Simulation summary

r2SCAN gives orthorhombic LaMg6Ni6 in Immm a cell volume of 407.9 Å³, a number of atoms in the cell of 26 and a volume per atom of 15.69 Å³.
HSE06 predicts that monoclinic AlNaO4Si in C2 has a cell volume of 566.6 Å³, a number of formula units Z of 6 and a volume per atom of 13.49 Å³.
LAK gives tetragonal CaO2SSn in P4mm a cell volume (Z = 1) of 86.86 Å³.
PET-OMat-S (machine-learned potential) gives anti-rutile dititanium nitride a cell volume of 74.65 Å³ and a number of atoms in the cell of 6.
PBEsol, at 300 K with vibrations, on the crystal relaxed again in that predicts that zinc-blende ZnS in F-43m has a cell volume of 155.0 Å³, a number of formula units Z of 4 and a volume per atom of 19.37 Å³.
r²SCAN+rVV10 predicts that tetragonal As3In4S in I-42m has a cell volume of 458.4 Å³, a number of formula units Z of 2 and a volume per atom of 28.65 Å³.
r2SCAN gives tetragonal Al4GaP5 in I-4m2 a cell volume of 408.8 Å³ and a number of formula units Z of 2.
vdW-DF-cx gives K2NiF4-type strontium orthotitanate a cell volume (Z = 2) of 189.8 Å³ and a volume per atom of 13.56 Å³.
r²SCAN+rVV10 gives tetragonal Au2BeSe4Si in I-4 a cell volume of 347.4 Å³ and a number of atoms in the cell of 16.
r²SCAN+rVV10 gives tetragonal CsGe2Pd2Tl in P4mm a cell volume (6 atoms) of 155.4 Å³.
r2SCAN gives orthorhombic CrO8Ta2Ti in Imm2 a cell volume of 265.8 Å³, a number of formula units Z of 2 and a volume per atom of 11.08 Å³.
rVV10 gives C12H14Cl2P2O8 in P-1 a cell volume of 406.6 Å³ and a number of formula units Z of 1.
r²SCAN+D4 predicts that rhombohedral BiSbTe3 in R3m has a cell volume (hexagonal axes) of 511.8 Å³ and a number of atoms in the cell of 15.
SevenNet-0 (machine-learned potential) predicts that orthorhombic Ni6TiV in Cmmm has a cell volume of 183.4 Å³ and a number of formula units Z of 2.
PBEsol predicts that trigonal CrN3TaTi in P-3m1 has a cell volume of 113.6 Å³ and a number of atoms in the cell of 12.
BLYP predicts that rhombohedral BaC2MgO6 in R-3 has a cell volume (hexagonal axes, 30 atoms) of 396.3 Å³.
MACE-MPA-0 (machine-learned potential) gives orthorhombic O4TiW in Cmmm (remark: doubtful: it relaxed to a cell whose proportions differ from the given one's by over 8%) a cell volume (12 atoms) of 138.7 Å³ and a volume per atom of 11.56 Å³.
r2SCAN gives SrAs2O6 in P63/mcm a cell volume (Z = 2) of 224.1 Å³.
SevenNet-0 (machine-learned potential) gives orthorhombic Cs2I3Rb in Immm a cell volume of 686.3 Å³ and a number of atoms in the cell of 12.
PET-OMat-S (machine-learned potential) gives tetragonal CoRhTaZn in I-4m2 a cell volume of 111.6 Å³ and a number of atoms in the cell of 8.
r²SCAN+U gives murdochite-type Mg6MnO8 a cell volume (60 atoms) of 585.6 Å³ and a volume per atom of 9.760 Å³.
PET-MAD-S 1.6 (machine-learned potential) gives trigonal HfN3TiZr in P3m1 a cell volume (Z = 1) of 66.85 Å³ and a volume per atom of 11.14 Å³.
HSE06 gives rhombohedral LaLiSe2 in R-3m a cell volume (hexagonal axes) of 309.7 Å³ and a number of formula units Z of 3.
AM05 gives tetragonal AgBaSc2Zn in I4mm a cell volume of 259.9 Å³ and a number of formula units Z of 2.
MS-B86bl predicts that hexagonal AlMgNi2 in P63/mmc has a cell volume of 111.4 Å³ and a number of atoms in the cell of 8.
PBEsol predicts that triclinic Au2NbV3 in P-1 has a cell volume (12 atoms) of 181.4 Å³.
PBEsol gives trigonal C4NbSi3 in P3m1 a cell volume (8 atoms) of 90.09 Å³ and a volume per atom of 11.26 Å³.
AM05 gives rhombohedral F6LiRu in R-3 a cell volume (hexagonal axes, Z = 3) of 313.2 Å³.
HSE12 predicts that tetragonal AuNbTa in P4/nmm has a cell volume (6 atoms) of 105.6 Å³ and a volume per atom of 17.61 Å³.
AM05 predicts that D88 pentatitanium trisilicide has a cell volume of 240.2 Å³ and a number of atoms in the cell of 16.
r²SCAN+rVV10 predicts that Cs3Fe2AuAl2H12 in P-1 has a cell volume (20 atoms) of 327.0 Å³.
r2SCAN predicts that rhombohedral F6KPd in R-3 has a cell volume (hexagonal axes, Z = 3) of 335.8 Å³.